First-principles data

With r2SCAN, we obtain for Ni2In a volume change vs. the unreacted elements of -13.8 %, an enthalpy of formation from the elements of -2.994 kJ/mol and a decomposition energy (compound minus competing phases) of 39 kJ/mol.

With PET-OMAD-S (machine-learned potential), we obtain for SrO (P63/mmc) (started as wurtzite) a minimum optical phonon frequency ω_min at the Γ point (imaginary modes negative) of 121.5 cm^-1, an orientation-averaged linear thermal expansion coefficient α_L(300 K) of 9.092 10⁻⁶/K, an in-plane (⊥ c) coefficient of linear thermal expansion at 300 K of 7.088 10⁻⁶/K, a linear thermal expansivity along c at 300 K of 13.10 10⁻⁶/K, a Gruneisen gamma at 300 K of 1.081 and a C_p at 300 K of 44.82 J/(mol K). In the lab, SrO (Fm-3m) shows a Grüneisen parameter of 1.74 and a heat capacity of 45 J/(mol K) (298 K). In the lab, SrO (NaCl type, Fm-3m) shows a linear thermal expansion coefficient of 13.7 10⁻⁶/K (273 to 573 K). In the lab, SrO (cubic, Fm-3m) shows a linear thermal expansion coefficient of 13.5 10⁻⁶/K (293 to 923 K). In the lab, SrO (rock salt, Fm-3m) shows a linear thermal expansion coefficient of 13.72 10⁻⁶/K (293 to 593 K, X-ray diffraction).

With r2SCAN+rVV10, we obtain for SnZnSiGaOx glass (Sn:Zn:Si:Ga = 31:30:24:15) (remark: a learned potential made the glass) a vibrational contribution to the entropy at 300 K of 2.30 k_B per atom and a ZPE of 76.0 meV per atom.

Calculations on B2 TiCo (Pm-3m) with r2SCAN yield a formation energy relative to the convex hull of 0.0 meV per atom, an atomisation energy per atom of 5.11 eV/atom, a DOS(E_F) of 0.58 per eV per atom, a γ_bare of 2.74 mJ/(mol K²) and a density of 6.65 g/cc.

With PBEsol+DMFT, we obtain for CoRuNi4Cu6 (Cm) a Sommerfeld coefficient γ of 70.15 mJ/(mol K²).

With r2SCAN+rVV10, harmonic, we obtain for InNbRu2 (Fm-3m) an edge wavenumber ratio ν_high/ν_low for the first gap in the r2SCAN lattice vibration spectrum (1 in the absence of a gap) of 1, a zero-point energy (r2SCAN) of 33.3 meV per atom and a DFT (r2SCAN) vibrational entropy at T = 298 K of 122.0 J/(mol K).

With PBEsol, we obtain for SnPb3Te4 (P4/mmm) a minimum optical phonon frequency ω_min at the Γ point (imaginary modes negative) of 24.62 cm^-1, an orientation-averaged linear thermal expansion coefficient α_L(300 K) of 18.63 10⁻⁶/K, an in-plane (⊥ c) coefficient of linear thermal expansion at 300 K of 17.65 10⁻⁶/K, a linear thermal expansivity along c at 300 K of 20.58 10⁻⁶/K, a Gruneisen gamma at 300 K of 2.033 and a C_p at 300 K of 204.08 J/(mol K).

Calculations on SnMgBaSb2 (Cmc21) with r2SCAN+rVV10 yield an isochoric molar heat capacity at 50 K of 65.5 J/(mol K), an isochoric molar heat capacity at 100 K of 99.5 J/(mol K), an isochoric molar heat capacity at 200 K of 117.0 J/(mol K), an isochoric molar heat capacity at 298 K of 121.0 J/(mol K), an isochoric molar heat capacity at 600 K of 124.0 J/(mol K) and an isochoric molar heat capacity at 1000 K of 124.5 J/(mol K).

Calculations on Sn4Ir3MgLa2 (P-4m2) with r2SCAN yield a formation energy relative to the convex hull of 64 meV per atom, an atomisation energy per atom of 5.04 eV/atom, a DOS(E_F) of 0.59 per eV per atom, a γ_bare of 13.9 mJ/(mol K²), a density of 9.88 g/cc and an E_form (SOC) of -0.639 eV/atom.

Calculations on Al2Au4ScLa (R-3m) with r2SCAN yield a formation energy relative to the convex hull of 101 meV per atom, an atomisation energy per atom of 4.35 eV/atom, a DOS(E_F) of 0.49 per eV per atom, a γ_bare of 9.20 mJ/(mol K²), a density of 10.6 g/cc and an E_form (SOC) of -0.772 eV/atom.

Calculations on PdNi2Y5 (I4/mcm) with r2SCAN yield a formation energy relative to the convex hull of 29 meV per atom, an atomisation energy per atom of 4.65 eV/atom, a DOS(E_F) of 0.90 per eV per atom, a γ_bare of 17.04 mJ/(mol K²) and a density of 5.96 g/cc.

Calculations on Rh3NiNa3O8 (R-3m) with r2SCAN+U yield a formation energy relative to the convex hull of 25 meV per atom, a DOS(E_F) of 0.26 per eV per atom, a γ_bare of 9.2 mJ/(mol K²) and a density of 5.58 g/cc.

With r2SCAN, quasi-harmonic to first order, at constant pressure, with the electrons' part, if any, we obtain for moganite (silicon(IV) oxide) (SiO2) (C2/c) a heat capacity at constant pressure at 300 K (r2SCAN) of 44.4 J/(mol K). Measurements on SiO2 (tridymite) find a heat capacity of 44.4 J/(mol K) (298 K).

With r2SCAN, we obtain for InSeO4H (P-1) an isochoric molar heat capacity at 50 K of 26.6 J/(mol K), an isochoric molar heat capacity at 100 K of 58.8 J/(mol K), an isochoric molar heat capacity at 200 K of 99.4 J/(mol K), an isochoric molar heat capacity at 298 K of 123.2 J/(mol K), an isochoric molar heat capacity at 600 K of 151.2 J/(mol K) and an isochoric molar heat capacity at 1000 K of 161.7 J/(mol K).

With r2SCAN, we obtain for amorphous Co57Fe28B8Zr7 (remark: a learned potential made the glass) a vibrational contribution to the entropy at 300 K of 3.48 k_B per atom and a ZPE of 39.7 meV per atom.

Calculations on Ba2GaAsO (P21/m) with r2SCAN+rVV10 yield an isochoric molar heat capacity at 50 K of 52.5 J/(mol K), an isochoric molar heat capacity at 100 K of 87.5 J/(mol K), an isochoric molar heat capacity at 200 K of 110.0 J/(mol K), an isochoric molar heat capacity at 298 K of 117.0 J/(mol K), an isochoric molar heat capacity at 600 K of 122.5 J/(mol K) and an isochoric molar heat capacity at 1000 K of 124.0 J/(mol K).